Simulation summary

crystal; space group; case; method; remark; result
PtTeS on TiNBr; -; -; r2SCAN+rVV10 with HSE06 band edges; this method failed a lab check: barrier for holes; hole barrier from the bottom layer into the top layer -0.446 eV
PdAu2Zn2; R-3m; -; PET-OMat-S (machine-learned potential); without LO-TO splitting; highest phonon wavenumber at q = 0 (without LO–TO splitting) 173 cm-1
magnesium cadmium mercury telluride (MgCd2HgTe4); P-42m, #111; -; LDA; -; calculated band gap 0.73 eV
Pa-3 RuS2 (100) covered by Fd-3m Fe3O4 (100); -; -; r2SCAN+rVV10; -; "shortest interatomic distance across the interface 2.39 angstrom; potential step due to the interface dipole -0.99 eV"
SrCu2Zn5 intermetallic; Immm, #71; -; r²SCAN; -; "unscreened Drude plasma energy 6.18 eV; minimum principal-axis bare plasma energy ħω_p,min 5.67 eV; lowest plasmon energy 11.43 eV; −ε1/ε2 at 633 nm 1.7; αs (opaque sample) 20 %; visible transmittance T_vis at a film thickness of 10 nm 31 %"
sodium terbium selenide (NaTbSe2); R-3m, #166; at 300 kelvin; r2SCAN+rVV10; -; "phononic part of the thermal conductivity for heat flow along the crystallographic a axis 4.8 W/m·K; κL,b 4.8 W/m·K; lattice thermal conductivity along [001] 1.7 W/m·K"
BaSbSe3; P21/c, #14; -; r2SCAN+rVV10; -; DOS-weighted average of E − EF over occupied Se 4p states -2.71 eV
C12H6MnN2O4; C2/c, #15; -; r2SCAN+rVV10; -; electron effective mass 5.30 m_0
Nb2MoZn intermetallic; P4/mmm, #123; -; PET-OMat-S (machine-learned potential); -; lowest zone-centre optic mode frequency (negative when imaginary) 125.5 cm-1
Nb0.32Ba0.09Te0.59O2.07 glass; -; -; r2SCAN+rVV10; a learned potential made the glass; "average Born effective charge of Ba 2.96 e; average Born effective charge of Nb 6.24 e; average Born effective charge of O -2.28 e; average Born effective charge of Te 4.18 e"
titanium gallium oxide (Ti6Ga2O); P-3m1, #164; -; r²SCAN; -; lowest zone-centre optic mode frequency (negative when imaginary) 86.54 cm-1
Rb4PtO4; I4/m; -; HSE06; -; calculated band gap 0.93 eV
IrCaBaRaO6 (210) surface; F-43m, #216; -; r²SCAN; -; surface energy σ 1.21 J m-2
Na4OBr2; I4/mmm, #139; -; r²SCAN; -; highest infrared-active longitudinal optical mode frequency 449 cm-1
strontium bismuth molybdenum oxide (SrBi2Mo4O16); C2/c, #15; -; r²SCAN; -; "hydrostatic pressure coefficient of the energy gap -88.4 meV/GPa; calculated derivative of the band gap with respect to ln V 4.12 eV; calculated slope of the minimum direct gap vs. ln(V/V0) 4.17 eV; bulk modulus (K) 46.6 GPa"
Bi3Te2S; P-3m1, #164; at 300 kelvin; r2SCAN+rVV10; -; "phononic part of the thermal conductivity for heat flow along the crystallographic a axis 1.4 W/m·K; κL,b 1.4 W/m·K"
Mn0.75Ga0.25Pd2; Pnma, #62; random solid solution; r²SCAN; -; volume 14.8 Å3/atom
rock-salt CaO; Fm-3m; +2% biaxial strain in the (110) plane, other dimensions held; PBEsol; -; lowest zone-centre optic mode frequency (negative when imaginary) 229.3 cm-1
MgLa2SiO6; R-3, #148; at 600 kelvin; r²SCAN; -; "lattice thermal conductivity κL 3.1 W/m·K; lattice thermal conductivity κl in the absence of isotopic disorder 3.1 W/m·K; polycrystalline lattice thermal conductivity (100 nm grain size) 2.9 W/m·K; phonon thermal diffusivity 0.89 mm²/s; CV 3.44 MJ/(m³ K); heat-capacity-weighted phonon–phonon linewidth in per cent of frequency 4.9"
hafnium niobium phosphide (HfNbP); Pnma, #62; -; r²SCAN; -; "EFG Vzz (Hf) 2.29 ×10²¹ V/m²; EFG asymmetry (Hf) 0.77; absolute value of eQV_zz/h at the hafnium nucleus 187 MHz; highest nuclear quadrupole resonance frequency of hafnium 37.5 MHz; EFG Vzz (Nb) -4.33 ×10²¹ V/m²; EFG asymmetry (Nb) 0.02"
RbKS; Pnma; Ba on Rb's site; r2SCAN+rVV10 with HSE06 band edges; -; "(0/+) defect level above the top of the valence band 3.33 eV; (0/+) defect level below the bottom of the conduction band 0.08 eV"
barium radium strontium sulfide (BaRaSr4S6); C2/m, #12; -; r²SCAN; -; formation enthalpy -2.43 eV/atom
barium aluminum sulfide (BaAl2S4); Cccm, #66; -; r2SCAN+rVV10; -; "rms displacement of Ba along the a axis at 298 K 0.134 angstrom; rms vibrational amplitude of Ba in the b direction at 298 K 0.101 angstrom; u_rms,∥c(Ba, 298 K) 0.102 angstrom; rms displacement of Al along the a axis at 298 K 0.082 angstrom; rms vibrational amplitude of Al in the b direction at 298 K 0.108 angstrom; u_rms,∥c(Al, 298 K) 0.111 angstrom"
R-3m Sb2Te2Se (0001) covered by P-4m2 AlInP2 (100) [zincblende (110)]; -; -; r2SCAN+rVV10; -; "W_sep 0.26 J m-2; shortest interatomic distance across the interface 3.21 angstrom; potential step due to the interface dipole 0.35 eV"
magnesium zinc selenide (MgZnSe2); Pmn21, #31; at 300 kelvin; r2SCAN+rVV10; -; "phononic part of the thermal conductivity for heat flow along the crystallographic a axis 14 W/m·K; κL,b 11 W/m·K; lattice thermal conductivity along [001] 12 W/m·K"
cesium calcium thorium telluride (Cs2CaThTe4); P2/m, #10; at 300 kelvin; r2SCAN+rVV10; -; "phononic part of the thermal conductivity for heat flow along the crystallographic a axis 1.4 W/m·K; κL,b 1.7 W/m·K; lattice thermal conductivity along [001] 1.4 W/m·K"
P-3m1 Sb2Te (0001) covered by P63mc MoN (11-20); -; -; r2SCAN+rVV10; -; "W_sep 1.60 J m-2; shortest interatomic distance across the interface 2.73 angstrom; interfacial contact potential -0.29 eV"
scandium indium nitride (Sc2InN3); P2/m, #10; -; PBEsol; -; volume 11.7 Å3/atom
Rb3Pd2Br7; I4/mmm; -; r2SCAN+rVV10; -; "in-plane (ab) electron effective mass 0.79 m_0; electron effective mass along the c axis 16 m_0"
SnCuSbTe3; P21/m, #11; -; r2SCAN+rVV10; -; formation enthalpy -0.11 eV/atom
strontium silver platinum oxide (Sr3AgPtO6); R-3c, #167; -; r²SCAN; -; maximum integrated spin magnetization within an atomic sphere 0.17 μB
TiPtAu2 intermetallic; P4/mmm, #123; -; r2SCAN+SOC; -; "N(E) within ~0.2 eV of EF 1.038 states/eV per atom; largest local spin magnetic moment μ_spin 1.082 μB; maximum absolute site-resolved orbital moment m_orb 0.069 μB"